First-principles data

Within r2SCAN0, GaCdCuS3 (space group Cm) (cell parameters taken from CuCdAlS3) is found to have a computed band gap of 2.37 eV. Tc2NaKO6 (space group Fm-3m) was studied in HSE06 hybrid DFT, where its computed band gap equals 0.00 eV. Within HSE06 hybrid DFT, Sn2InAuCu (space group P3m1) is found to have a computed band gap of 0.00 eV. Within HSE06 hybrid DFT, the (100) surface plane of In2PdPtBa (space group P4/nmm) (7.1 Å thick layer) is found to have a computed band gap of 0.00 eV. Within HSE06 hybrid DFT, a random alloy of Pb0.943Cd0.057Se (space group Fm-3m) is found to have a computed band gap of 0.91 eV. SnGa2Cu2 (space group P-3m1) was studied in DFT (PBEsol), where its computed band gap equals 0.00 eV. alpha-B2O3 (space group P3_121) was studied in HSE06 hybrid DFT, where its computed band gap equals 8.46 eV. In the lab, it shows a band gap of 9.0 eV (α, hexagonal). Within HSE06 hybrid DFT, NbTbEuCaO6 (space group P-1) (remark: 4f levels left out) is found to have a computed band gap of 1.44 eV.